DFT results

Formula & Symmetry & System & Theory & Remark & Result \\
\hline
Rb3TlV2O8 & P-3m1 & - & r2SCAN meta-GGA & - & electron effective mass for density of states calculations 18 mₑ; N$_c$ at room temperature 1.9e+21 cm⁻³; energy separation to the next conduction band 1.13 eV; hole mass 3.8 mₑ; density of states effective mass of holes 15 mₑ; effective density of states at the valence band edge at room temperature 1.4e+21 cm⁻³ \\
CrBr3 & R-3 & - & r2SCAN+U+rVV10 & - & m$_h$* (ab plane) 5.2 mₑ; m$_h$* along c 5.1 mₑ \\
C11H13NO & P21 & - & r2SCAN+rVV10 shifted to the HSE06 gap & - & static index of refraction (electronic only) 1.73; electronic dielectric constant 2.98; real part of the complex refractive index at 589 nm 1.76; Δn(λ → ∞) 0.031; birefringence at a wavelength of 589 nm 0.036; constringence 27 \\
Rb$_3$Sb$_2$Br$_9$ & P2$_1$/c & antimony monovacancy, defect on 4e at 0.32, 0.51, 0.15, at the chemical potentials of the phases the host would decompose to & r2SCAN+rVV10 with HSE06 band edges & further charges may be stable & formation energy ΔE$_f$ with the Fermi level at the center of the bandgap 1.49 eV \\
WIr on Ge(001) & - & - & r2SCAN with HSE06 band edges & this method failed its lab check & Schottky barrier to the conduction band 0.61 eV; Schottky barrier to the valence band 0.04 eV \\
BaZnIn & P-6m2 & - & r2SCAN meta-GGA & - & DOS near E$_F$ (about ±0.2 eV) 0.540 states/eV per atom; average Fermi velocity 4.365 10⁵ m/s; relative total energy (C2/m phase taken as zero) 9.42 meV/atom \\
ScCoRuSi & F$\bar{4}$3m & - & r2SCAN meta-GGA & - & bulk modulus B 205 GPa \\
ordered SnAs$_{0.5}$P$_{0.5}$ & R$\bar{3}$m & - & r2SCAN meta-GGA & - & spectral width of the hyperbolic regime 0.00 eV; mean interband ε″ (800–2500 nm) 3.2 \\
Cd$_3$Al$_2$F$_{12}$ & Ia$\bar{3}$d & - & r2SCAN+rVV10 & - & modulus of elasticity in shear 35 GPa; E 90 GPa \\
MnB & Cmcm & - & r2SCAN meta-GGA & - & elastic constant C$_{44}$ 216 GPa; elastic constant C$_{55}$ 236 GPa; elastic constant C$_{66}$ 191 GPa \\
ScIr2Ga2 & P4/mbm & - & r2SCAN meta-GGA & - & volume-normalized absorption cross section of a small nanosphere in water (400–700 nm) 17 μm²/μm³; volume-normalized absorption cross section of a small nanosphere in water (700–1350 nm) 6.6 μm²/μm³ \\
titanium tetrafluoride & Pnma & - & r2SCAN+rVV10 & - & rate of change of the band gap with pressure -38.7 meV/GPa; computed V(dE_g/dV) 0.85 eV; computed direct band gap deformation potential ∂E$_g$,dir/∂ln V 0.85 eV; bulk modulus 21.9 GPa \\
K$_2$BaNpTe$_4$ & P2/m & - & r2SCAN+rVV10 & - & hole effective mass along a 0.44 mₑ; hole effective mass along the b axis 2.9 mₑ; m$_h$* (⊥ ab plane) 39 mₑ \\
MoPd$_2$Pt$_3$ & Cmmm & - & r2SCAN meta-GGA & - & imaginary part of the interband dielectric function at 3 eV 22; imaginary part of the interband dielectric function at 5 eV 5.5 \\
LaRh$_3$Si$_2$ & P6/mmm & - & r2SCAN+SOC & The undoped crystal's own electrons and holes change the coefficient by 10 μV/K or more up to 10²¹ per cm³ at 300 K, up to 10²¹ at 600 K and up to 10²¹ at 900 K, and the second set's often at heavier doping and lower temperature too. Those values, of which some even have their sign reversed, hang on the overlap, and on giving electrons and holes the same relaxation time & a-axis Seebeck coefficient α$_a$ (undoped, T = 300 K) -3 μV K⁻¹; a-axis Seebeck coefficient α$_a$ (undoped, T = 600 K) -9 μV K⁻¹; a-axis Seebeck coefficient α$_a$ (undoped, T = 900 K) -16 μV K⁻¹; S$_c$ (undoped, 300 K) 3 μV K⁻¹; S$_c$ (undoped, 600 K) 3 μV K⁻¹; S$_c$ (undoped, 900 K) 2 μV K⁻¹ \\
Y$_3$SeBr$_7$ & P3m1 & - & r2SCAN+rVV10 & - & energy above the ground-state hull 26 meV/atom; atomization energy per atom 4.49 eV per atom; theoretical density 4.14 g/cm^3 \\
In$_5$GaN$_6$ & P3m1 & - & TASK & - & computed bandgap energy 0.7 eV \\
filled skutterudite PrFe$_4$As$_{12}$ & - & neutral arsenic monovacancy, 34-atom supercell, referenced to the pure elements & DFT (PBEsol) & - & E$_f$ 3.2 eV \\
Zr$_4$PtCu & Cmmm & - & r2SCAN meta-GGA & - & ħω_p (intraband, unscreened) 3.53 eV; lowest principal unscreened plasma frequency 3.37 eV; lowest-energy plasmon 14.98 eV; Q$_{LSP}$ (−ε′/ε″) at 633 nm 0.18; solar absorptance α$_s$ (opaque) 38 %; T$_{lum}$ (film thickness 10 nm) 18 % \\
RhAu$_2$Zn$_6$ & C2/m & - & r2SCAN meta-GGA & - & per-atom electron population of the occupied Rh(4d) states 8.9; rhodium 4d band centre (filled states only, Fermi level at zero) -2.44 eV; per-atom electron population of the occupied Au(5d) states 9.8; gold 5d band centre (filled states only, Fermi level at zero) -5.30 eV; per-atom electron population of the occupied Zn(3d) states 10; zinc 3d band centre (filled states only, Fermi level at zero) -7.75 eV \\
SrMg$_3$Pd$_2$ & P6/mmm & - & r2SCAN meta-GGA & - & mean Sr Bader volume 20.6 Å³; mean Mg Bader volume 9.5 Å³; mean Pd Bader volume 41.2 Å³ \\
TlZn$_4$Sb$_3$O$_{12}$ & R3 & - & r2SCAN meta-GGA & - & elastic constant C$_{15}$ 10.5 GPa \\
Co$_6$Al$_5$Ge & Cmmm & - & r2SCAN meta-GGA & - & modulus of elasticity in shear 122 GPa; E 300 GPa; Poisson's ratio 0.23; theoretical density 6.79 g/cm^3; bulk modulus 186 GPa; A^U 0.28 \\
Fe$_2$CoNi & Pmmm & - & DFT (PBEsol) & - & lowest zone-center optical phonon frequency (negative if imaginary) 135.7 1/cm \\
GdYAl$_6$ & P$\bar{6}$m2 & - & r2SCAN meta-GGA & - & per-atom electron population of the occupied Gd(5d) states 2.6; gadolinium 5d band centre (filled states only, Fermi level at zero) -2.14 eV; per-atom electron population of the occupied Gd(4f) states 7.0; gadolinium 4f band centre (filled states only, Fermi level at zero) -5.05 eV; per-atom electron population of the occupied Y(4d) states 2.4; yttrium 4d band centre (filled states only, Fermi level at zero) -2.07 eV \\
Cs2KNaSe2 & Ibam & - & r2SCAN+rVV10 & - & electron effective mass m* 0.29 mₑ \\
NbPt$_9$Al$_2$ & P4/mmm & - & r2SCAN meta-GGA & - & computed E$_g$^SOC 0.00 eV \\
N2H9InP2O8 & Fdd2 & holes & r2SCAN+SOC & The holes are so heavy that they may hop rather than move in bands, which the calculation assumes & thermopower S with 1e+18 carriers/cm³ at room temperature 789 μV K⁻¹; thermopower S with 1e+19 carriers/cm³ at room temperature 590 μV K⁻¹; thermopower S with 1e+20 carriers/cm³ at room temperature 391 μV K⁻¹; thermopower S with 1e+21 carriers/cm³ at room temperature 187 μV K⁻¹ \\
Ba2SrPbS4 & P2/m & on the lattice of Ba2SrPbSe4 & DFT (PBEsol) & without LO-TO splitting & highest optical phonon frequency at Γ 208 1/cm \\
Mg$_4$SnSb & P4/mmm & - & MACE-MPA-0 (machine-learned potential) & - & lowest zone-center optical phonon frequency (negative if imaginary) 63.78 1/cm \\
CaCu4Zn & F-43m & - & r2SCAN meta-GGA & - & per-atom electron population of the occupied Cu(3d) states 9.8; copper 3d band centre (filled states only, Fermi level at zero) -3.08 eV; per-atom electron population of the occupied Zn(3d) states 10; zinc 3d band centre (filled states only, Fermi level at zero) -7.38 eV \\
Ca$_3$MnN$_3$ & P6$_3$/m & - & r2SCAN meta-GGA & - & energy above the ground-state hull 24 meV/atom; atomization energy per atom 4.43 eV per atom; theoretical density 3.25 g/cm^3 \\